monoclinic Nd2W3O12 (C2/c)
functional: DFT (r2SCAN)
unit-cell volume (68 atoms): 991.4 Å³

orthorhombic Ba2GeO4 (Ama2)
functional: DFT (PBEsol)
volume of the unit cell (Z = 4): 491.4 Å³

tetragonal TiVC2 (P4/mmm)
functional: DFT-LDA
volume of the conventional unit cell (4 atoms): 36.34 Å³

rhombohedral Lu2C (R-3m)
functional: hybrid DFT (HSE06)
volume of the conventional unit cell (hexagonal axes): 188.9 Å³
number of formula units Z: 3

rhombohedral PtSiO4 (R-3m)
functional: DFT (r2SCAN)
unit cell volume (hexagonal axes, 18 atoms): 204.7 Å³

LiRuF6 (P312)
functional: hybrid DFT (HSE06)
volume of the unit cell (Z = 1): 98.92 Å³

monoclinic Y3ZrTi2N6 (C2/m)
functional: PET-OMAD-S (machine-learned potential)
cell volume V: 286.4 Å³
number of formula units Z: 2

BaSrAgBi (F-43m)
functional: MACE-MPA-0 (machine-learned potential)
unit-cell volume (Z = 4): 578.0 Å³